DFT results

compound	space group	system	theory	remark	result
trigonal Ga2Cu2ZrHf	P-3m1	-	r²SCAN	-	DOS near E_F (about ±0.4 eV) 0.592 states/eV per atom
cubic AuBaGe	P2_13	-	HISS	-	DOS near E_F (about ±0.4 eV) 0.385 states/eV per atom
monoclinic Ni2CoWMoSi4	C2	under an applied pressure of 8 GPa	BEEF-vdW	-	DOS near E_F (about ±0.4 eV) 0.520 states/eV per atom
orthorhombic Ga9Cu2Ca3	Immm	-	TM	-	DOS near E_F (about ±0.4 eV) 0.269 states/eV per atom
tetragonal Ti5S4	I4/m	N on the S site, 1 in every 12 substituted	HSE12s	-	DOS near E_F (about ±0.4 eV) 0.476 states/eV per atom
tetragonal GaTi2Sc2Ge	P4/nmm	superlattice period 2 + 2	WC	-	DOS near E_F (about ±0.4 eV) 1.019 states/eV per atom
orthorhombic W5Nb2Ta	Cmmm	-	r²SCAN	-	DOS near E_F (about ±0.4 eV) 0.518 states/eV per atom; energy per atom referenced to the I4/mmm atomic arrangement -6.904 meV per atom
hexagonal Zr11Y	P6/mmm	neutral Zr monovacancy (next to 11 Zr), 36 atoms/cell	HSE	-	DOS near E_F (about ±0.4 eV) 0.870 states/eV per atom
tetragonal IrRhMnHf	P-42m	-	SCAN+rVV10	-	DOS near E_F (about ±0.4 eV) 0.335 states/eV per atom; spin polarization near E_F -4.45 %; max. atomic spin moment m_s 4.072 μ_B
monoclinic Bi3Y3La3Te2Se	Cm	under an applied pressure of 1 GPa	r²SCAN	-	DOS near E_F (about ±0.4 eV) 0.459 states/eV per atom
monoclinic Zn4Cu8Ca	C2/m	-	HSE12	-	DOS near E_F (about ±0.4 eV) 0.271 states/eV per atom
ZrAuPb	P-6m2	on the lattice of ZrAuGa	HSE	-	DOS near E_F (about ±0.4 eV) 0.380 states/eV per atom
W4C3Si	P63/mmc	-	HSE	-	DOS near E_F (about ±0.4 eV) 0.379 states/eV per atom
orthorhombic Al12NiRu	Amm2	neutral antisite Ru on the Al sublattice (next to 10 Al and 1 Ru), 42 atoms/cell	r²SCAN	-	DOS near E_F (about ±0.4 eV) 0.343 states/eV per atom
NbPt4Se8Te2	P3m1	at 0.5 GPa	HSE06+D3(BJ)	-	DOS near E_F (about ±0.4 eV) 0.265 states/eV per atom
trigonal Pt4ZrSe8Te2	P3m1	-	DFT-LDA	-	DOS near E_F (about ±0.4 eV) 0.327 states/eV per atom
monoclinic TaZr2HfS8	C2/m	Se on the S site (site 3 of 4), 1 in every 16 substituted	r2SCAN+D3(BJ)	-	DOS near E_F (about ±0.4 eV) 0.285 states/eV per atom
tetragonal Bi2In4Ba	P4_2/mnm	-	HSE	-	DOS near E_F (about ±0.4 eV) 0.374 states/eV per atom
orthorhombic ZnNi3Ca2Si4	C222	-	DFT-LDA	-	DOS near E_F (about ±0.4 eV) 0.444 states/eV per atom
tetragonal Al3NiPtRu	P4mm	neutral Pt monovacancy, 24 atoms/cell	r²SCAN	-	DOS near E_F (about ±0.4 eV) 0.353 states/eV per atom
orthorhombic Al2MoTi3	Cmmm	-	OFR2	-	DOS near E_F (about ±0.4 eV) 0.614 states/eV per atom
tetragonal ZnAg5Sb	P4/mmm	Li on the Zn site, 1 in every 4 substituted	r2SCAN+rVV10	-	DOS near E_F (about ±0.4 eV) 0.339 states/eV per atom
tetragonal AlNi4Ru2Ge5	I4/mmm	-	optB88-vdW	-	DOS near E_F (about ±0.4 eV) 0.418 states/eV per atom
tetragonal CoIr2V	P4/mmm	-	GGA-PBEsol	-	DOS near E_F (about ±0.4 eV) 0.716 states/eV per atom
super-Cmcm InSb	-	under uniaxial strain of +2.4% in the [001] direction	WC	-	DOS near E_F (about ±0.4 eV) 0.380 states/eV per atom
tetragonal FeMoV6	P4/mmm	neutral Mo monovacancy, 32 atoms/cell	GGA-PBEsol	-	DOS near E_F (about ±0.4 eV) 1.113 states/eV per atom
orthorhombic Zn3Au5PdMg3	Imm2	under uniaxial strain of +0.5% in the [100] direction	HSEsol	-	DOS near E_F (about ±0.4 eV) 0.223 states/eV per atom
D019 Ti3Sn	P63/mmc	-	HSE	-	DOS near E_F (about ±0.4 eV) 0.790 states/eV per atom
hexagonal Pd2Ge	P-62m	-	r²SCAN	-	DOS near E_F (about ±0.4 eV) 0.231 states/eV per atom
orthorhombic CoMn2Si	Pmmm	-	DFT-LDA	doubtful	DOS near E_F (about ±0.4 eV) 0.691 states/eV per atom; spin polarization near E_F 69.50 %; max. atomic spin moment m_s 2.998 μ_B
tetragonal Al4Au3PtLa2	P-4m2	-	GGA-PBEsol	-	DOS near E_F (about ±0.4 eV) 0.575 states/eV per atom
delta-SnAu	-	Mo on the Au site, 1 in every 16 substituted	GAM	-	DOS near E_F (about ±0.4 eV) 0.439 states/eV per atom